Simulation summary

MgMo₂O₄ in No. 227 / r2SCAN+U / phonon entropy Sph(50 K) 6.3 J/(mol K) / phonon entropy Sph(100 K) 25.2 J/(mol K) / phonon entropy Sph(200 K) 74.2 J/(mol K) / phonon entropy Sph(298 K) 121.1 J/(mol K) / phonon entropy Sph(600 K) 225.4 J/(mol K) / phonon entropy Sph(1000 K) 310.1 J/(mol K)
AgMgP2O7 in C2 / r2SCAN / phonon entropy Sph(50 K) 14 J/(mol K) / phonon entropy Sph(100 K) 48 J/(mol K) / phonon entropy Sph(200 K) 123 J/(mol K) / phonon entropy Sph(298 K) 187 J/(mol K) / phonon entropy Sph(600 K) 336 J/(mol K) / phonon entropy Sph(1000 K) 463 J/(mol K)
EuO₆RuSr₂ in No. 14 / r2SCAN / phonon entropy Sph(50 K) 19 J/(mol K) / phonon entropy Sph(100 K) 68 J/(mol K) / phonon entropy Sph(200 K) 163 J/(mol K) / phonon entropy Sph(298 K) 239 J/(mol K) / phonon entropy Sph(600 K) 395 J/(mol K) / phonon entropy Sph(1000 K) 518 J/(mol K)
Cs2PdI2Br4 in I4/mmm / r2SCAN+rVV10 / phonon entropy Sph(50 K) 115.2 J/(mol K) / phonon entropy Sph(100 K) 232.2 J/(mol K) / phonon entropy Sph(200 K) 373.5 J/(mol K) / phonon entropy Sph(298 K) 459.9 J/(mol K) / phonon entropy Sph(600 K) 615.6 J/(mol K) / phonon entropy Sph(1000 K) 729.9 J/(mol K)
calcite-type BInO₃ in No. 167 / r2SCAN / phonon entropy Sph(50 K) 3.5 J/(mol K) / phonon entropy Sph(100 K) 17.0 J/(mol K) / phonon entropy Sph(200 K) 48.5 J/(mol K) / phonon entropy Sph(298 K) 76.5 J/(mol K) / phonon entropy Sph(600 K) 142.0 J/(mol K) / phonon entropy Sph(1000 K) 199.0 J/(mol K)
NiPd3Si4 in P21/m / r2SCAN / phonon entropy Sph(50 K) 15.2 J/(mol K) / phonon entropy Sph(100 K) 61.6 J/(mol K) / phonon entropy Sph(200 K) 152.8 J/(mol K) / phonon entropy Sph(298 K) 221.6 J/(mol K) / phonon entropy Sph(600 K) 352.8 J/(mol K) / phonon entropy Sph(1000 K) 453.6 J/(mol K)
OSZr in No. 198 / r2SCAN / phonon entropy Sph(50 K) 3.0 J/(mol K) / phonon entropy Sph(100 K) 13.8 J/(mol K) / phonon entropy Sph(200 K) 40.8 J/(mol K) / phonon entropy Sph(298 K) 63.3 J/(mol K) / phonon entropy Sph(600 K) 110.4 J/(mol K) / phonon entropy Sph(1000 K) 147.3 J/(mol K)
MgSSeZn in No. 160 / r2SCAN / phonon entropy Sph(50 K) 13.2 J/(mol K) / phonon entropy Sph(100 K) 40.0 J/(mol K) / phonon entropy Sph(200 K) 88.0 J/(mol K) / phonon entropy Sph(298 K) 122.8 J/(mol K) / phonon entropy Sph(600 K) 189.2 J/(mol K) / phonon entropy Sph(1000 K) 239.2 J/(mol K)
Au₂Sr in No. 74 / r2SCAN / phonon entropy Sph(50 K) 35.7 J/(mol K) / phonon entropy Sph(100 K) 75.9 J/(mol K) / phonon entropy Sph(200 K) 124.2 J/(mol K) / phonon entropy Sph(298 K) 153.6 J/(mol K) / phonon entropy Sph(600 K) 205.5 J/(mol K) / phonon entropy Sph(1000 K) 243.6 J/(mol K)
Nb in No. 229 / r2SCAN / phonon entropy Sph(50 K) 4.1 J/(mol K) / phonon entropy Sph(100 K) 13.2 J/(mol K) / phonon entropy Sph(200 K) 27.5 J/(mol K) / phonon entropy Sph(298 K) 36.9 J/(mol K) / phonon entropy Sph(600 K) 53.9 J/(mol K) / phonon entropy Sph(1000 K) 66.6 J/(mol K) [measured: standard entropy = 36.4 J/(mol K) (bcc, 298.15 K)]
FeGeHf in No. 189 / r2SCAN / phonon entropy Sph(50 K) 7.8 J/(mol K) / phonon entropy Sph(100 K) 29.7 J/(mol K) / phonon entropy Sph(200 K) 68.7 J/(mol K) / phonon entropy Sph(298 K) 95.7 J/(mol K) / phonon entropy Sph(600 K) 146.4 J/(mol K) / phonon entropy Sph(1000 K) 184.2 J/(mol K)
CCuFKO₃ in No. 26 / r2SCAN / phonon entropy Sph(50 K) 13.3 J/(mol K) / phonon entropy Sph(100 K) 46.2 J/(mol K) / phonon entropy Sph(200 K) 107.1 J/(mol K) / phonon entropy Sph(298 K) 152.6 J/(mol K) / phonon entropy Sph(600 K) 249.9 J/(mol K) / phonon entropy Sph(1000 K) 331.1 J/(mol K)
herderite (BeCaFO₄P) / r2SCAN / phonon entropy Sph(50 K) 4.8 J/(mol K) / phonon entropy Sph(100 K) 24.0 J/(mol K) / phonon entropy Sph(200 K) 73.6 J/(mol K) / phonon entropy Sph(298 K) 117.6 J/(mol K) / phonon entropy Sph(600 K) 224.0 J/(mol K) / phonon entropy Sph(1000 K) 316.0 J/(mol K)
Cs₂Li₁₄O₁₄Pb₃ in No. 71 / r2SCAN / phonon entropy Sph(50 K) 46 J/(mol K) / phonon entropy Sph(100 K) 148 J/(mol K) / phonon entropy Sph(200 K) 393 J/(mol K) / phonon entropy Sph(298 K) 620 J/(mol K) / phonon entropy Sph(600 K) 1115 J/(mol K) / phonon entropy Sph(1000 K) 1518 J/(mol K)
Cs₂O₃Pb in No. 63 / r2SCAN / phonon entropy Sph(50 K) 46.8 J/(mol K) / phonon entropy Sph(100 K) 100.8 J/(mol K) / phonon entropy Sph(200 K) 175.2 J/(mol K) / phonon entropy Sph(298 K) 225.6 J/(mol K) / phonon entropy Sph(600 K) 324.0 J/(mol K) / phonon entropy Sph(1000 K) 399.0 J/(mol K)
CdCu₂S₃SeSi in No. 8 / r2SCAN / phonon entropy Sph(50 K) 34.4 J/(mol K) / phonon entropy Sph(100 K) 92.0 J/(mol K) / phonon entropy Sph(200 K) 186.4 J/(mol K) / phonon entropy Sph(298 K) 254.4 J/(mol K) / phonon entropy Sph(600 K) 385.6 J/(mol K) / phonon entropy Sph(1000 K) 486.4 J/(mol K)
pyrochlore O₇Sm₂Sn₂ / r2SCAN / phonon entropy Sph(50 K) 15 J/(mol K) / phonon entropy Sph(100 K) 58 J/(mol K) / phonon entropy Sph(200 K) 150 J/(mol K) / phonon entropy Sph(298 K) 227 J/(mol K) / phonon entropy Sph(600 K) 394 J/(mol K) / phonon entropy Sph(1000 K) 528 J/(mol K)
stibnite (S₃Sb₂) / r2SCAN+rVV10 / phonon entropy Sph(50 K) 26.5 J/(mol K) / phonon entropy Sph(100 K) 67.5 J/(mol K) / phonon entropy Sph(200 K) 132.5 J/(mol K) / phonon entropy Sph(298 K) 177.5 J/(mol K) / phonon entropy Sph(600 K) 261.5 J/(mol K) / phonon entropy Sph(1000 K) 324.5 J/(mol K) [measured: standard entropy = 182.1 J/(mol K) (D5_8 type, 298 K)]
Rb3MnCl5 in I4/mcm / r2SCAN+U+rVV10 / phonon entropy Sph(50 K) 81.0 J/(mol K) / phonon entropy Sph(100 K) 184.5 J/(mol K) / phonon entropy Sph(200 K) 318.6 J/(mol K) / phonon entropy Sph(298 K) 403.2 J/(mol K) / phonon entropy Sph(600 K) 557.1 J/(mol K) / phonon entropy Sph(1000 K) 671.4 J/(mol K)
Cs4Zn3F10 in Cmce / r2SCAN / phonon entropy Sph(50 K) 87 J/(mol K) / phonon entropy Sph(100 K) 221 J/(mol K) / phonon entropy Sph(200 K) 434 J/(mol K) / phonon entropy Sph(298 K) 581 J/(mol K) / phonon entropy Sph(600 K) 864 J/(mol K) / phonon entropy Sph(1000 K) 1078 J/(mol K)
CdIn4As4Se in R3m / r2SCAN+rVV10 / phonon entropy Sph(50 K) 71 J/(mol K) / phonon entropy Sph(100 K) 165 J/(mol K) / phonon entropy Sph(200 K) 305 J/(mol K) / phonon entropy Sph(298 K) 398 J/(mol K) / phonon entropy Sph(600 K) 568 J/(mol K) / phonon entropy Sph(1000 K) 694 J/(mol K)
GaNi₂O₆Sb in No. 146 / r2SCAN+U / phonon entropy Sph(50 K) 6 J/(mol K) / phonon entropy Sph(100 K) 31 J/(mol K) / phonon entropy Sph(200 K) 102 J/(mol K) / phonon entropy Sph(298 K) 168 J/(mol K) / phonon entropy Sph(600 K) 316 J/(mol K) / phonon entropy Sph(1000 K) 438 J/(mol K)
δ-Au₂C₄N₄Zn / r2SCAN / phonon entropy Sph(50 K) 60 J/(mol K) / phonon entropy Sph(100 K) 122 J/(mol K) / phonon entropy Sph(200 K) 223 J/(mol K) / phonon entropy Sph(298 K) 300 J/(mol K) / phonon entropy Sph(600 K) 454 J/(mol K) / phonon entropy Sph(1000 K) 580 J/(mol K)
CoMg₁₄MnO₁₆ in No. 123 / r2SCAN+U / phonon entropy Sph(50 K) 6 J/(mol K) / phonon entropy Sph(100 K) 51 J/(mol K) / phonon entropy Sph(200 K) 253 J/(mol K) / phonon entropy Sph(298 K) 464 J/(mol K) / phonon entropy Sph(600 K) 941 J/(mol K) / phonon entropy Sph(1000 K) 1328 J/(mol K)